formula & method & valence offset (film less substrate) [eV] & conduction offset (film less substrate) [eV] \\
\hline
rhombohedral YOF (0001)/rhombohedral MoS2 (0001) heterointerface & r2SCAN+rVV10 with HSE06 band edges & -1.98 & 3.27 \\